Calculated properties

Q: What does PBEsol give for Al₃GaN₄ (I4̄2m) (-3% biaxial strain in the (100) plane) (remark: doubtful)?
A: The mean electron mass is 0.38 m_e.

Task: estimate the PBEsol result for ScCuS2 (P3m1).
Answer: mean electron mass 0.67 m_e

Measurements on unstrained PbSe (Fm-3m) find an electron mass of 0.07 m_e (300 K).
Q: What does WC give for rock-salt PbSe (Fm-3m) (+4.5% uniaxial strain along [001])?
A: The mean electron mass is 0.12 m_e.

Q: What does GFN1-xTB (tight binding) give for zinc blende boron arsenide (+2.4% biaxial strain in the (001) plane)?
A: The mean electron mass is 0.38 m_e.

Task: estimate the PBEsol result for luzonite Ga3AlAs4 (P-43m).
Answer: mean electron mass 0.05 m_e

Task: estimate the RPBE+D3 result for BeTe (F-43m) (-2% uniaxial strain along [111]).
Answer: mean electron mass 0.29 m_e

Task: estimate the LDA result for zinc-blende AlP (F-43m) (+2.4% uniaxial strain along [001], other dimensions held).
Answer: mean electron mass 0.32 m_e

Task: estimate the r2SCAN+D4 result for Bi₂IrRhZr₂ (P4̄m2).
Answer: mean electron mass 0.35 m_e